crystal; symmetry; case; method; remark; result
HfTaPtSe6; No. 156; -; hybrid DFT (HSE06); -; near-Fermi-level density of states (DOS, window half-width ≈ 0.2 eV) 0.213 states/eV per atom
Ti6SnSb2; -; (10-10) slab, about 12 Å thick, orientation given in the ordered crystal's axes, with zirconium in place of the outermost titanium; DFT (PBEsol); doubtful: the cells may be in different spin or electronic states, so their differences needn't come from the stated change; near-Fermi-level density of states (DOS, window half-width ≈ 0.2 eV) 0.872 states/eV per atom
CaGa; No. 62; -; r2SCAN+D4; -; near-Fermi-level density of states (DOS, window half-width ≈ 0.2 eV) 0.569 states/eV per atom
Ta5Mo4Pt(101); No. 123; slab thickness = 6.3 Å; HISS; doubtful; near-Fermi-level density of states (DOS, window half-width ≈ 0.2 eV) 0.563 states/eV per atom
SrRhNiGa2; No. 119; -; rVV10; -; near-Fermi-level density of states (DOS, window half-width ≈ 0.2 eV) 0.425 states/eV per atom
TaRhCoZn; No. 216; (110) in-plane biaxial strain of +3.6%; DFT (r2SCAN); -; "near-Fermi-level density of states (DOS, window half-width ≈ 0.2 eV) 0.396 states/eV per atom; average band velocity magnitude at EF 3.107 10⁵ m/s; spin polarisation near the Fermi level 81.87 %; largest local spin magnetic moment μ_spin 1.327 Bohr magnetons"
HfTaCS; P-6m2; -; r2SCAN+SOC; -; near-Fermi-level density of states (DOS, window half-width ≈ 0.2 eV) 0.317 states/eV per atom
AuPb; P21/m; on the lattice of AuSn; WC; doubtful: it relaxed to a cell whose proportions differ from the given one's by over 8%; "near-Fermi-level density of states (DOS, window half-width ≈ 0.2 eV) 0.379 states/eV per atom; average band velocity magnitude at EF 9.136 10⁵ m/s"
WRuIr2; Ama2; -; HSE03+SOC; doubtful; near-Fermi-level density of states (DOS, window half-width ≈ 0.2 eV) 0.336 states/eV per atom
Ru2CuZn; P4mm; -; r2SCAN+rVV10; -; "near-Fermi-level density of states (DOS, window half-width ≈ 0.2 eV) 0.472 states/eV per atom; average band velocity magnitude at EF 4.657 10⁵ m/s; Voigt–Reuss–Hill shear modulus 110.4 GPa; E_Hill 282.9 GPa; C11 388.9 GPa; C12 115.8 GPa"
W3Mo4; No. 139; -; r2SCAN+D3(BJ)-ATM+SOC; doubtful; near-Fermi-level density of states (DOS, window half-width ≈ 0.2 eV) 0.453 states/eV per atom
W2PtRu; Amm2; -; vdW-DF3-opt2; -; near-Fermi-level density of states (DOS, window half-width ≈ 0.2 eV) 0.876 states/eV per atom
YScAu2Ge2; No. 156; -; MS-PBEl; doubtful: the average over energy may be far from the value at the Fermi level itself, and can even change the other way; near-Fermi-level density of states (DOS, window half-width ≈ 0.2 eV) 0.291 states/eV per atom
W6PtAl; No. 200; -; DFT (LDA); -; near-Fermi-level density of states (DOS, window half-width ≈ 0.2 eV) 0.430 states/eV per atom
Hf2Ti2Se5Te3; No. 6; 2D sheet, layer number N = 1; r2SCAN+D3(BJ); -; near-Fermi-level density of states (DOS, window half-width ≈ 0.2 eV) 0.280 states/eV per atom
TaNbCu3Al3; P4mm; +1.5% biaxial strain in the (001) plane; r2SCAN+D3(BJ)-ATM; -; "near-Fermi-level density of states (DOS, window half-width ≈ 0.2 eV) 0.500 states/eV per atom; E_strained − E_unstrained 4.183 meV atom⁻¹; average in-plane stress (tensile positive) 3.071 GPa"
Hf4AsSnN2; P-6m2; -; DFT (r2SCAN); -; near-Fermi-level density of states (DOS, window half-width ≈ 0.2 eV) 0.279 states/eV per atom
Ni3PtAl4; No. 47; lattice fixed to that of Ru3PtAl4; HSE12s; -; near-Fermi-level density of states (DOS, window half-width ≈ 0.2 eV) 0.266 states/eV per atom
ordered YGa0.2Al0.8(110); No. 123; slab thickness = 7.5 Å; HSE12s; -; near-Fermi-level density of states (DOS, window half-width ≈ 0.2 eV) 0.761 states/eV per atom
PdAu; No. 166; (11-20) in-plane biaxial strain of -1.5%; DFT (PBEsol); -; "near-Fermi-level density of states (DOS, window half-width ≈ 0.2 eV) 0.733 states/eV per atom; average band velocity magnitude at EF 4.700 10⁵ m/s; E_strained − E_unstrained 5.417 meV atom⁻¹; average in-plane stress (tensile positive) -3.725 GPa"
HfPd7; No. 225; at a pressure of 3 GPa; LAK; -; near-Fermi-level density of states (DOS, window half-width ≈ 0.2 eV) 0.774 states/eV per atom
Mg2Y2Cu; No. 72; -; r2SCAN-L; -; near-Fermi-level density of states (DOS, window half-width ≈ 0.2 eV) 0.784 states/eV per atom
cubic ReO3; No. 221; -; LDA (VWN); -; "near-Fermi-level density of states (DOS, window half-width ≈ 0.2 eV) 0.219 states/eV per atom; average band velocity magnitude at EF 8.727 10⁵ m/s"
Sc4PtAu2Zn; No. 166; -; vdW-DF2; -; near-Fermi-level density of states (DOS, window half-width ≈ 0.2 eV) 0.754 states/eV per atom